DFT results

Zn2Ni2NbTi (space group #164), under an applied pressure of 20 GPa / DFT-LDA (remark: doubtful) / D(E) averaged from about 0.2 eV below to about 0.2 eV above EF: 0.376 states/eV per atom
GaRhSr (space group #129) / DFT (r2SCAN) / absorption cross section per particle volume (C_abs/V) for a small sphere immersed in water, 400 to 700 nm: 22 μm²/μm³ / absorption cross section per particle volume (C_abs/V) for a small sphere immersed in water, 700 to 1350 nm: 5.4 μm²/μm³